Sc4Au5Al in P4/mmm was studied in r2SCAN meta-GGA, where its small-sphere absorption in water over the 400–700 nm range equals 26 μm²/μm³ and its small-sphere absorption in water over the 700–1350 nm range equals 5.9 μm²/μm³.

Within r2SCAN+U, PdCr2O6 in Cmmm is found to have a cell volume per atom of 10 A^3/atom.

Y3MgNi in P21/m was studied in r2SCAN meta-GGA, where its N(E_F) equals 0.69 per eV per atom.

Within r2SCAN+rVV10, C7H5NO5Pb in P21/c is found to have a mean N Bader volume of 13.8 Å3, a mean H Bader volume of 4.2 Å3, a mean Pb Bader volume of 21.7 Å3, a mean C Bader volume of 8.1 Å3 and a mean O Bader volume of 16.2 Å3.

Within r2SCAN with HSE06 band edges, an O_{i} center in Li3NbO4 in P2/c is found to have a donor level (+/0) above E_v of 1.25 eV, a donor level (+/0) below E_c of 4.23 eV, a transition level (0/2−) above E_v of 3.62 eV and a transition level (0/2−) below E_c of 1.86 eV.

Within r2SCAN+rVV10, Hg2PuCl8 in P-1 is found to have a magnitude of the Pu spin magnetic moment with spin-orbit coupling of 3.67 Bohr magnetons and a net μ_spin (SOC) of 3.86 μB per formula unit.

Within B3LYP, ErAG (Er3Al5O12) is found to have a Debye temp. of 633 K. In experiments on Er3Al5O12 (Ia-3d), the Debye temperature is 630 K.

CaCuSeF in P4/nmm was studied in r2SCAN meta-GGA, where its electron polaron coupling constant α equals 1.18, its electron polaron binding energy equals 43 meV, its electron effective mass including polaronic renormalisation equals 0.37 m_e and its average ħω_LO equals 35 meV.

Interstitial Sn in TiSnO4 in I41md was studied in DD-RSH-CAM, where its transition level (4+/3+) above E_v equals 3.46 eV and its transition level (4+/3+) below E_c equals 1.08 eV.

C28H26CuN4O6 in P-1 was studied in r2SCAN+rVV10, where its spacing between the uppermost valence band and the next one of like spin equals 0.86 eV and its depth of the opposite-spin valence-band top below the VBM equals 0.79 eV.

Within r2SCAN with HSE06 band edges, an Y_{i} center in orthorhombic Y2W3O12 (growth conditions giving the lowest defect formation energy) (remark: further charges may be stable) is found to have a defect formation energy ΔH_D,q (q = +3, E_F = E_V) of -6.85 eV, a defect formation energy ΔH_D,q (q = +2, E_F = E_V) of -3.38 eV and a defect formation energy ΔH_D,q (q = 0, E_F = E_V) of 6.28 eV.

Ta5WNb6 in Immm was studied in HSE06 hybrid DFT, where its ΔH_f equals 0.0 eV/atom.

A dilute Sb solute in Zr2Cu in I4/mmm was studied in r2SCAN meta-GGA (remark: it replaces Cu), where its heat of solution ΔH_sol at the solubility limit equals 1.30 eV and its solute misfit volume equals 13.6 Å³ per solute atom.

CoH10As4O16 in P-1 was studied in r2SCAN+U+rVV10, where its largest sphere-integrated spin magnetisation equals 2.62 Bohr magnetons.

Sr2(C2HO4)2(C2O4)·2H2O in P21/c was studied in r2SCAN+rVV10, where its energy above hull (E_hull) equals 53 meV/atom, its cohesive energy E_c equals 5.27 eV/atom and its volumetric mass density equals 2.65 g/cm3.

Ca2FeAl2Si4BO16 in P-1 was studied in r2SCAN+U, where its mean Ca Bader volume equals 12.3 Å3, its mean Fe Bader volume equals 8.2 Å3, its mean Al Bader volume equals 3.2 Å3, its mean Si Bader volume equals 2.8 Å3, its mean B Bader volume equals 1.2 Å3 and its mean O Bader volume equals 14.3 Å3.